DFT results

## C3H3BrN2O3 [P21/m, No. 11]
r2SCAN+D3(BJ) results
cell volume (Z = 2): 282.0 Å³
volume per atom: 11.75 Å³

## BaCdSn2Te4 [P2/m, No. 10]
mBEEF results
unit-cell volume (8 atoms): 275.2 Å³
volume per atom: 34.39 Å³

## PtF4 [Fdd2]
SevenNet-l3i5+D3(BJ) (machine-learned potential) results
cell volume V (Z = 8): 525.7 Å³

## alpha-anhydrous borax [P-1, No. 2]
vdW-DF3-opt2 results
unit cell volume (52 atoms): 582.9 Å³

## WSb2 [Pa-3, No. 205]
LAK results
cell volume V (12 atoms): 311.2 Å³

## Al5P4Sb [Imm2]
r2SCAN+D4 results
cell volume V: 437.4 Å³
number of atoms in the cell: 20

## KNbB2O6 [Pmn21, No. 31]
r2SCAN meta-GGA results
volume of the unit cell (Z = 2): 271.0 Å³

## CaHfPb2O6 [F-43m, No. 216]
r2SCAN+rVV10 results
volume of the unit cell (Z = 4): 569.5 Å³

## Li2InBS4 [I-4, No. 82]
GGA-PBEsol results
unit cell volume (16 atoms): 297.3 Å³
volume per atom: 18.58 Å³

## Cd2OF2 [P-3m1]
HSE06+D3 results
unit cell volume: 64.95 Å³
number of formula units Z: 1
volume per atom: 12.99 Å³

## α-cristobalite-like carbon dioxide [P41212, No. 92]
PBEsol+D3 results
volume of the conventional unit cell (Z = 4): 89.22 Å³
volume per atom: 7.435 Å³

## WRu2Cu [Pmmm, No. 47]
r2SCAN+D3(BJ)-ATM results
volume of the unit cell (4 atoms): 54.57 Å³
volume per atom: 13.64 Å³

## HfLuB4 [Pmmm, No. 47]
r2SCAN meta-GGA results
volume of the unit cell: 62.75 Å³
number of formula units Z: 1

## B19 MgCd
r2SCAN meta-GGA results
conventional cell volume: 83.52 Å³
number of formula units Z: 2

## MgCdSe2 [P3m1]
r2SCAN meta-GGA results
volume of the unit cell: 110.3 Å³
number of atoms in the cell: 4

## Cu3AuF8 [P-1, No. 2]
r2SCAN meta-GGA results
unit-cell volume: 160.6 Å³
number of atoms in the cell: 12

## YSiTe3 [P-31m]
rVV10 results
cell volume V: 336.3 Å³
number of atoms in the cell: 10

## C49-titanium disilicide
GGA-PBEsol results
unit-cell volume: 166.9 Å³
number of formula units Z: 4

## FeSb2F12 [P-1, No. 2]
r2SCAN+U+rVV10 results
unit cell volume: 195.3 Å³
number of atoms in the cell: 15

## CoIn2Cu2 [Fmmm, No. 69]
MACE-MPA-0 (machine-learned potential) results
cell volume V (Z = 4): 330.4 Å³

## KBaP [F-43m, No. 216]
r2SCAN meta-GGA results
conventional cell volume (Z = 4): 445.3 Å³

## Ca6SnPbNF [F-43m, No. 216]
revTPSS results
unit cell volume: 950.3 Å³
number of formula units Z: 4

## LiCa4B3N6 [Im-3m]
GGA-PBEsol results
volume of the conventional unit cell (28 atoms): 348.7 Å³

## Li2Ti3Pd2CuIn3 [I-4m2, No. 119]
HSEsol results
volume of the conventional unit cell: 351.1 Å³
number of atoms in the cell: 22